La5Ge2Bi2 [Cmce]
functional: r2SCAN+rVV10
net magnetization: 0.1 μB/atom

ScTi2S4 [C2/m]
functional: r2SCAN
net magnetization: 0.0 μB/atom

VIn4Cl6 [P4/mnc]
functional: r2SCAN+U+rVV10
net magnetization: 0.0 μB/atom

Co2YGeC [Cmcm]
functional: r2SCAN
net magnetization: 0.0 μB/atom

CsAgZrTe3 [Cmc21]
functional: r2SCAN+rVV10
net magnetization: 0.0 μB/atom

Ti3VS4Te4 [P3m1]
functional: PBEsol
net magnetization: 0.1 μB/atom

Be2Sc3Si4 [C2/m]
functional: r2SCAN
net magnetization: 0.0 μB/atom

CuGdO2 [P63/mmc]
functional: PBEsol+SOC
net magnetization: 1.7 μB/atom

NiCo9V2 [P4/mmm]
functional: r2SCAN
net magnetization: 0.9 μB/atom

NbCs2Br6 [Fm-3m]
functional: r2SCAN+rVV10
net magnetization: 0.1 μB/atom

Bi2Ca3Te6 [R-3m]
functional: r2SCAN
net magnetization: 0.0 μB/atom

BiGeRuO7 [P1]
functional: r2SCAN+rVV10
net magnetization: 0.0 μB/atom

Ir3Rh3Ni [P63/m]
functional: r2SCAN
net magnetization: 0.3 μB/atom

Pt3NbLa2Ge4 [P-4m2]
functional: r2SCAN
net magnetization: 0.0 μB/atom

spinel Cr2ZnO4
functional: AM05
remark: in its own antiferromagnetic order
net magnetization: 0.0 μB/atom

Ta2CrO6 [P21/c]
functional: r2SCAN+U
net magnetization: 0.0 μB/atom